* MgGa2S4 (magnesium thiogallate) [R-3m, No. 166]: r2SCAN+rVV10 shifted to the HSE06 gap calculated absorption onset energy minus bandgap 0.93 eV, absorption threshold for vertical transitions at α = 10 μm⁻¹ 4.43 eV, direct-transition absorption coefficient α(589 nm) 0.00 per μm, photovoltaic efficiency limit of a 0.5 μm film from direct optical transitions 7.3 %
* AlWO4 [C2/m, No. 12]: r2SCAN+U shifted to the HSE06 gap calculated absorption onset energy minus bandgap 0.17 eV, absorption threshold for vertical transitions at α = 10 μm⁻¹ 3.85 eV, direct-transition absorption coefficient α(589 nm) 0.00 per μm, photovoltaic efficiency limit of a 0.5 μm film from direct optical transitions 7.9 %
* Ag3VCl2F6 [C2/m, No. 12]: r2SCAN shifted to the HSE06 gap calculated absorption onset energy minus bandgap 0.07 eV, absorption threshold for vertical transitions at α = 10 μm⁻¹ 1.53 eV, direct-transition absorption coefficient α(589 nm) 19 per μm, photovoltaic efficiency limit of a 0.5 μm film from direct optical transitions 29.7 %
* CsLi6IrO6 [R-3m, No. 166]: r2SCAN shifted to the HSE06 gap calculated absorption onset energy minus bandgap 0.00 eV, absorption threshold for vertical transitions at α = 10 μm⁻¹ 1.68 eV